With r2SCAN+U, we obtain for Fe3NaO5 (space group Pnnm) a slope of Eg versus pressure of -14.9 meV/GPa, a calculated ∂Eg/∂(ln V) of 1.93 eV, a calculated dE_g^dir/d ln V of 0.67 eV, a volume scaling exponent of the magnetic moment of 0.08 and a B of 129 GPa. Calculations on Bi2O7Se (space group P1) with r2SCAN yield a slope of Eg versus pressure of -16.7 meV/GPa, a calculated ∂Eg/∂(ln V) of 0.80 eV, a calculated dE_g^dir/d ln V of 1.45 eV, a volume scaling exponent of the magnetic moment of 0.10 and a B of 47.9 GPa. Calculations on InGeF3 (space group P2_1/m) with r2SCAN+rVV10 yield a slope of Eg versus pressure of -384 meV/GPa, a calculated ∂Eg/∂(ln V) of 5.95 eV, a calculated dE_g^dir/d ln V of 5.37 eV and a B of 15.5 GPa. Calculations on Cr4CoMgO8 (space group I-4m2) with r2SCAN+U yield a slope of Eg versus pressure of 1.7 meV/GPa, a calculated ∂Eg/∂(ln V) of -0.33 eV, a calculated dE_g^dir/d ln V of -0.31 eV, a volume scaling exponent of the magnetic moment of 0.21 and a B of 192 GPa. With r2SCAN+rVV10, we obtain for SnPb7Te8 (space group Fm-3m) a slope of Eg versus pressure of -60.6 meV/GPa, a calculated ∂Eg/∂(ln V) of 2.73 eV and a B of 45.1 GPa. With r2SCAN, we obtain for ZrBa6O8 (space group Fm-3m) a slope of Eg versus pressure of 21.6 meV/GPa, a calculated ∂Eg/∂(ln V) of -1.73 eV, a calculated dE_g^dir/d ln V of -1.73 eV and a B of 79.9 GPa. With r2SCAN, we obtain for NaBi3V2O10 (space group P1) a slope of Eg versus pressure of -11.2 meV/GPa, a calculated ∂Eg/∂(ln V) of 0.47 eV, a calculated dE_g^dir/d ln V of -0.06 eV and a B of 42.3 GPa. With r2SCAN, we obtain for KBrF6 (space group R-3m) a slope of Eg versus pressure of -37.2 meV/GPa, a calculated ∂Eg/∂(ln V) of 0.77 eV, a calculated dE_g^dir/d ln V of 0.80 eV and a B of 20.7 GPa. Calculations on Ti2Cs3Br9 (space group Cmc2_1) with r2SCAN+U+rVV10 yield a slope of Eg versus pressure of -65.8 meV/GPa, a calculated ∂Eg/∂(ln V) of 1.02 eV, a calculated dE_g^dir/d ln V of 1.02 eV, a volume scaling exponent of the magnetic moment of 0.06 and a B of 15.5 GPa. With r2SCAN+rVV10, we obtain for C8H6CdCl2N4 (space group Cmcm) a slope of Eg versus pressure of -79.8 meV/GPa, a calculated ∂Eg/∂(ln V) of 1.82 eV, a calculated dE_g^dir/d ln V of 1.82 eV and a B of 22.8 GPa. Calculations on C6H8MnO4S2 (space group P21212) with r2SCAN+rVV10 yield a slope of Eg versus pressure of -70.1 meV/GPa, a calculated ∂Eg/∂(ln V) of 1.48 eV, a calculated dE_g^dir/d ln V of 1.46 eV, a volume scaling exponent of the magnetic moment of 0.01 and a B of 21.1 GPa. Calculations on Ru3Bi7O18 (space group Cm) with r2SCAN yield a slope of Eg versus pressure of -78.9 meV/GPa, a calculated ∂Eg/∂(ln V) of 6.82 eV, a calculated dE_g^dir/d ln V of 4.27 eV, a volume scaling exponent of the magnetic moment of 0.24 and a B of 86.5 GPa. Calculations on Cu3POSe3 (space group Cm) with r2SCAN yield a slope of Eg versus pressure of 45.9 meV/GPa, a calculated ∂Eg/∂(ln V) of -2.25 eV, a calculated dE_g^dir/d ln V of -2.15 eV and a B of 49.1 GPa. With r2SCAN+U, we obtain for post-perovskite Fe2O3 (space group Cmcm) a slope of Eg versus pressure of -14.5 meV/GPa, a calculated ∂Eg/∂(ln V) of 2.77 eV, a volume scaling exponent of the magnetic moment of 0.14 and a B of 191 GPa. As measured, Fe2O3 (hematite, R-3c) has a bulk modulus of 203 GPa (298 K). With r2SCAN+rVV10, we obtain for AuSbTe (space group C2/c) a slope of Eg versus pressure of -168 meV/GPa, a calculated ∂Eg/∂(ln V) of 5.84 eV, a calculated dE_g^dir/d ln V of 1.82 eV and a B of 34.7 GPa. Calculations on C14H10O2 (space group P-1) with r2SCAN+rVV10 yield a slope of Eg versus pressure of -89.7 meV/GPa, a calculated ∂Eg/∂(ln V) of 1.03 eV, a calculated dE_g^dir/d ln V of 1.03 eV and a B of 11.5 GPa. With r2SCAN, we obtain for ZrTb2S5 (space group Pnma) (remark: 4f levels left out) a slope of Eg versus pressure of -15.9 meV/GPa, a calculated ∂Eg/∂(ln V) of 1.43 eV, a calculated dE_g^dir/d ln V of 1.43 eV and a B of 90.3 GPa. Calculations on CrBa2F6 (space group Cmce) with r2SCAN+U yield a slope of Eg versus pressure of -71.6 meV/GPa, a calculated ∂Eg/∂(ln V) of 4.31 eV, a calculated dE_g^dir/d ln V of 4.19 eV, a volume scaling exponent of the magnetic moment of 0.03 and a B of 60.2 GPa. With r2SCAN, we obtain for Rh2S3 (space group R-3c) a slope of Eg versus pressure of -1.1 meV/GPa, a calculated ∂Eg/∂(ln V) of 0.17 eV, a calculated dE_g^dir/d ln V of 0.35 eV and a B of 153 GPa. Calculations on Mg3Cs4H10 (space group Cmce) with r2SCAN yield a slope of Eg versus pressure of 17.7 meV/GPa, a calculated ∂Eg/∂(ln V) of -0.36 eV, a calculated dE_g^dir/d ln V of -0.56 eV and a B of 20.6 GPa. With r2SCAN, we obtain for beta-NaFeO2-type GaLiSe2 a slope of Eg versus pressure of 86.9 meV/GPa, a calculated ∂Eg/∂(ln V) of -3.36 eV, a calculated dE_g^dir/d ln V of -3.36 eV and a B of 38.7 GPa. With r2SCAN+rVV10, we obtain for CuYCaTe2Se (space group Cmcm) a slope of Eg versus pressure of -39.9 meV/GPa, a calculated ∂Eg/∂(ln V) of 2.08 eV, a calculated dE_g^dir/d ln V of 1.50 eV and a B of 52.3 GPa. With r2SCAN, we obtain for SrCuP2O7 (space group P21/c) a slope of Eg versus pressure of -4.6 meV/GPa, a calculated ∂Eg/∂(ln V) of 0.33 eV, a calculated dE_g^dir/d ln V of 0.30 eV, a volume scaling exponent of the magnetic moment of 0.01 and a B of 71.6 GPa. Calculations on beta-Zn3P2O8 (space group P2_1/c) with r2SCAN yield a slope of Eg versus pressure of 28.4 meV/GPa, a calculated ∂Eg/∂(ln V) of -2.35 eV, a calculated dE_g^dir/d ln V of -1.66 eV and a B of 82.6 GPa.